Computed values

- tetragonal Sr3La2Sb4 in #92: HSE06 volume of the unit cell (Z = 4) 1257 Å³
- Co3Bi in P21/c: r2SCAN+rVV10 volume of the conventional unit cell 1060 Å³, number of formula units Z 16, volume per atom 16.57 Å³
- orthorhombic Rb2TlCdGaSe4 in #19: r²SCAN unit-cell volume (36 atoms) 1155 Å³
- YVSe4 in I41/a: HSE06 volume of the unit cell (24 atoms) 598.3 Å³
- SnGe7Si4 in P3m1: PBEsol unit-cell volume (12 atoms) 273.5 Å³
- tetragonal TaCo4Al3 in #139: EAM (force field) volume of the conventional unit cell 217.6 Å³, number of formula units Z 2, volume per atom 13.60 Å³
- rock-salt InN in Fm-3m: CHGNet 0.3.0 (machine-learned potential) unit cell volume (8 atoms) 105.6 Å³
- monoclinic CaTe2O5 in #14: r²SCAN unit cell volume 546.9 Å³, number of formula units Z 4, volume per atom 17.09 Å³